Calculated properties

crystal, case, method, remark, result
a-O0.5556Na0.2222Si0.2222, "chromium incorporated on the silicon site, mean over sites", HSE, this method missed its lab check; a learned potential made the glass; HSE06 spreads holes too much in silica; often inside a band, "vertical charge transition level above the VBM, charge 0 to -1 5.35 eV; vertical charge transition level below the CBM, charge 0 to -1 -0.13 eV"
amorphous La2O3, "B on La's site, mean over sites", HSE, this method missed its lab check; a learned potential made the glass; only 2 of 6 sites gave a value, "vertical charge transition level above the VBM, charge +1 to 0 2.32 eV; vertical charge transition level below the CBM, charge +1 to 0 2.42 eV"
amorphous La2Si2O7, "Nb on La's site, mean over sites", HSE, this method missed its lab check; a learned potential made the glass, "vertical charge transition level above the VBM, charge 0 to +1 2.60 eV; vertical charge transition level below the CBM, charge 0 to +1 3.23 eV; vertical charge transition level above the VBM, charge -1 to 0 3.46 eV; vertical charge transition level below the CBM, charge -1 to 0 2.37 eV"
amorphous TeO2, "W on Te's site, mean over sites", HSE, this method missed its lab check; a learned potential made the glass, "vertical charge transition level above the VBM, charge +1 to +2 1.62 eV; vertical charge transition level below the CBM, charge +1 to +2 2.31 eV"
a-O0.6364La0.1818Hf0.1818, "chlorine incorporated on the oxygen site, mean over sites", HSE, this method missed its lab check; a learned potential made the glass; only 1 of 6 sites gave a value, "vertical charge transition level above the VBM, charge 0 to -1 5.03 eV; vertical charge transition level below the CBM, charge 0 to -1 0.31 eV; vertical charge transition level above the VBM, charge -1 to 0 3.53 eV; vertical charge transition level below the CBM, charge -1 to 0 1.88 eV"
a-O0.6Y0.4, "molybdenum incorporated on the yttrium site, mean over sites", HSE, this method missed its lab check; a learned potential made the glass, "vertical charge transition level above the VBM, charge +3 to +2 3.25 eV; vertical charge transition level below the CBM, charge +3 to +2 1.95 eV; vertical charge transition level above the VBM, charge +2 to +3 0.87 eV; vertical charge transition level below the CBM, charge +2 to +3 4.33 eV; vertical charge transition level above the VBM, charge +2 to +1 3.97 eV; vertical charge transition level below the CBM, charge +2 to +1 1.22 eV"
a-O0.6Al0.4, "interstitial boron, mean over sites", HSE, this method missed its lab check; a learned potential made the glass, "vertical charge transition level above the VBM, charge +2 to +3 0.70 eV; vertical charge transition level below the CBM, charge +2 to +3 4.76 eV; vertical charge transition level above the VBM, charge +1 to +2 0.23 eV; vertical charge transition level below the CBM, charge +1 to +2 5.26 eV"
a-O0.75W0.25, "phosphorus incorporated on the oxygen site, mean over sites", HSE, this method missed its lab check; a learned potential made the glass; only 1 of 6 sites gave a value, "vertical charge transition level above the VBM, charge 0 to -1 3.28 eV; vertical charge transition level below the CBM, charge 0 to -1 0.31 eV"